Q: What does revTPSS give for V2NbFe (space group Fm-3m)?
A: The conventional cell volume (Z = 4) is 210.5 Å³ and the volume per atom is 13.16 Å³.

Q: What does rVV10 give for FI2KSn (space group P2_1/m)?
A: The conventional cell volume (Z = 2) is 321.5 Å³.

Q: What does DFT (r2SCAN) give for Zr2ZnN (space group R-3m)?
A: The conventional cell volume (hexagonal axes) is 192.9 Å³ and the number of atoms in the cell is 12.

Q: What does DFT (PBEsol) give for Ge3PdSr (space group Fmm2)?
A: The conventional cell volume (Z = 4) is 404.4 Å³ and the volume per atom is 20.22 Å³.

Task: estimate the MACE-MPA-0+D3(BJ) (machine-learned potential) result for GeO4Sn (space group P-42_1m).
Answer: conventional cell volume 131.1 Å³ and number of formula units Z 2

Q: What does PET-MAD-S 1.6 (machine-learned potential) give for Ga3In2P5 (space group R3m)?
A: The conventional cell volume (hexagonal axes, 30 atoms) is 671.9 Å³.

Task: estimate the DFT (r2SCAN) result for L12 Pd3Sn.
Answer: conventional cell volume (4 atoms) 64.08 Å³

Q: What does r2SCAN+D4 give for Al5Se49Ta24 (space group Pm)?
A: The conventional cell volume (78 atoms) is 1685 Å³ and the volume per atom is 21.60 Å³.

Q: What does r2SCAN+rVV10 give for Br4HgRbTl (space group P2_1/m)?
A: The conventional cell volume (14 atoms) is 486.8 Å³.

Q: What does vdW-DF-C09 give for TaS2 (space group R-3m)?
A: The conventional cell volume (hexagonal axes) is 333.7 Å³ and the number of formula units Z is 6.

Q: What does MACE-MPA-0 (machine-learned potential) give for B2CoFe (space group Pmn2_1)?
A: The conventional cell volume (Z = 2) is 61.77 Å³.

Task: estimate the r2SCAN+D4 result for NO2 (space group R3m).
Answer: conventional cell volume (hexagonal axes, Z = 6) 229.0 Å³